First-principles data

Crystal	Symmetry	Case	Method	Result
triclinic CeHf7O16	P1	neutral hafnium monovacancy, Wyckoff 1a, (x, y, z) = (0.54, 0.52, 0.45), Hf-rich chemical potentials	DFT-r2SCAN	change in total magnetic moment 0.0 Bohr magnetons
NiThI	C2/m	-	r²SCAN+rVV10	magnitude of the Th quadrupole coupling constant 1213 MHz; highest-frequency Th NQR line 338 MHz; main component Vzz of the EFG tensor at I 4.87 ×10²¹ V/m²; EFG asymmetry parameter η at the I site 0.59; magnitude of the I quadrupole coupling constant 81.0 MHz; highest-frequency I NQR line 22.9 MHz
P63/mmc Zn(0001) on Fm-3m Au(111)	-	-	r²SCAN+rVV10	interfacial work of separation 1.87 J/m²; d_min (film–substrate) 2.66 Å; contact potential difference Φ(Zn) − Φ(Au) -1.05 eV
orthorhombic SrB4O7	Pmn2_1	-	DFT-r2SCAN	powder d_eff 0.86 pm/V; d_max for E(2ω) ∥ E(ω) 1.59 pm/V; Miller δ 0.102 pm/V